CdS (P63mc); r2SCAN meta-GGA; unit cell volume: 507.8 Å³; number of atoms in the cell: 20
trigonal lithium yttrium arsenide (Li3YAs2) (P-3m1); WC; unit cell volume (Z = 1): 103.3 Å³
SrHf2TaS6 (C2/m); r2SCAN meta-GGA; unit cell volume: 473.0 Å³; number of formula units Z: 2
tetragonal TiZrHf2Sr4O12 (P4/m); GGA-PBEsol; unit cell volume (20 atoms): 262.1 Å³; volume per atom: 13.11 Å³
Hf2Pd3Pt (P4mm); r2SCAN meta-GGA; unit cell volume (Z = 1): 101.5 Å³; volume per atom: 16.92 Å³
trigonal barium strontium silver arsenide (BaSrAg2As2) (P-3m1); PET-MAD-S 1.6+D3(BJ) (machine-learned potential); unit cell volume: 153.8 Å³; number of atoms in the cell: 6
IrPdCuGa (F-43m); r2SCAN meta-GGA; unit cell volume (16 atoms): 215.3 Å³
tetragonal Ba4As2P (I-42d); r²SCAN+rVV10; unit cell volume: 955.6 Å³; number of formula units Z: 4; volume per atom: 34.13 Å³